Computed values

Formula & Symmetry & System & Method & Frequency below which heat is carried (50%) [cm-1] & Frequency below which heat is carried (90%) [cm-1] \\
\hline
orthorhombic BaGe$_{6}$N$_{8}$ & Imm2, orthorhombic & temp. 600 K & DFT-r2SCAN & 65 & 233 \\
tetragonal AlGaCu$_{2}$Te$_{4}$ & I$\bar{4}$2m, tetragonal & temp. 600 K & r²SCAN+rVV10 & 34 & 77 \\
cubic Cr$_{4}$ZnCuS$_{8}$ & F$\bar{4}$3m, cubic & temp. 600 K & DFT-r2SCAN & 51 & 137 \\
BaTi2O5 & Pnma & at 300 K & DFT-r2SCAN & 57 & 323 \\